Zr2O2SeS (space group P4mm) | r2SCAN meta-GGA | magnetic moment: 0.00 μB/formula unit
LaInSe3 (space group Pnma, #62) | r2SCAN+rVV10 | magnetic moment: 0.00 μB per formula unit
CsYbP (space group P4/nmm, #129) | r2SCAN+rVV10 | total spin moment per formula unit: 0.00 μB
Pt3Ni4 (space group C2/m, #12) | GGA-PBE (remark: another spin order may be lower) | net moment: 3.86 μB/formula unit
RuPt2AgIr4 (space group R-3m, #166) | GGA-PBEsol (remark: another spin order may be lower) | magnetic moment: 1.92 μB/formula unit
K4LiInSn3 (space group Cc, #9) | r2SCAN meta-GGA | net magnetic moment: 0.00 μB per formula unit
BaZnOSe (space group P63mc, #186) | r2SCAN meta-GGA | total spin moment: 0.00 μB per formula unit
NbOCl3·H2O (space group P21/m, #11) | PBE0 | magnetic moment: 0.00 μB/formula unit
CoPdNi4 (space group C2/m) | BEEF-vdW (remark: another spin order may be lower) | magnetic moment: 4.56 μB per formula unit
MgAlON (space group P4/mmm, #123) | r2SCAN meta-GGA | M_tot: 0.00 μB per formula unit
RbAuI3 (space group C2/m) | r2SCAN+rVV10 | total spin moment per formula unit: 0.00 μB
La3InSe6 (space group Cmc21, #36) | r2SCAN+rVV10 | total magnetic moment: 0.00 μB per formula unit
Sc5Ni2Al3 (space group Cmcm) | r2SCAN meta-GGA | net magnetic moment: 0.00 μB per formula unit
Co2PtPdNi4 (space group Pmm2, #25) | optB88-vdW+SOC (remark: another spin order may be lower) | magnetic moment: 6.69 μB/formula unit
Heusler Ru2TiAl (space group Fm-3m) | GGA-PBE | magnetic moment: 0.00 μB per formula unit
Ti6PtZn (space group Pm-3) | r2SCAN meta-GGA | magnetic moment per formula unit: 0.00 μB
Sr4MgCr3O10 (space group I-4m2, #119) | GGA-PBEsol (remark: another spin order may be lower) | total spin moment: 8.00 μB per formula unit
DyNiSi2 (space group Cmcm, #63) | mBEEF (remark: not the ground state) | magnetic moment: 4.72 μB per formula unit
Pd5Pt3 (space group R-3m, #166) | r2SCAN meta-GGA (remark: the magnetic order is undecided) | magnetic moment: 2.1 μB/formula unit
Zr2GeSb3 (space group P-4m2, #115) | r2SCAN meta-GGA | net moment per formula unit: 0.00 μB
LiNdS2 (space group R-3m) | GGA-PBE (remark: 4f moments left out) | magnetic moment: 0.00 μB per formula unit
CsCo3InSn4 (space group P6/mmm) | r2SCAN+rVV10 (remark: the magnetic order is undecided) | magnetic moment per formula unit: 3.72 μB
Fe3SSe2 (space group P4/nmm, #129) | DFT-LDA | total magnetization per formula unit: 0.00 μB
MnFe5Al4 (space group Pmmm, #47) | r2SCAN meta-GGA | total spin moment: 0.00 μB/formula unit